formula	space group	theory	result
GdSr3Sb3	Cc, no. 9	r2SCAN+rVV10	EFG tensor eigenvalue V_zz for Gd -3.62 ×10²¹ V/m²; EFG asymmetry (Gd) 0.42; modulus of the gadolinium nuclear quadrupole coupling e²Qq/h 111 MHz; maximum gadolinium nuclear quadrupole resonance (NQR) frequency 57.2 MHz
CoAgIO6	C2, no. 5	DFT (r2SCAN)	EFG tensor eigenvalue V_zz for I 5.43 ×10²¹ V/m²; EFG asymmetry (I) 0.84; modulus of the iodine nuclear quadrupole coupling e²Qq/h 90.3 MHz; maximum iodine nuclear quadrupole resonance (NQR) frequency 24.5 MHz
Li3InRh2O6	C2/m	DFT (r2SCAN)	EFG tensor eigenvalue V_zz for In 5.02 ×10²¹ V/m²; EFG asymmetry (In) 0.02; modulus of the indium nuclear quadrupole coupling e²Qq/h 93.7 MHz; maximum indium nuclear quadrupole resonance (NQR) frequency 15.6 MHz; EFG tensor eigenvalue V_zz for Rh 0.33 ×10²¹ V/m²; EFG asymmetry (Rh) 0.49
Al2GaAg2	R-3m, no. 166	DFT (r2SCAN)	EFG tensor eigenvalue V_zz for Al -0.86 ×10²¹ V/m²; EFG asymmetry (Al) 0.00; modulus of the aluminum nuclear quadrupole coupling e²Qq/h 3.04 MHz; maximum aluminum nuclear quadrupole resonance (NQR) frequency 0.913 MHz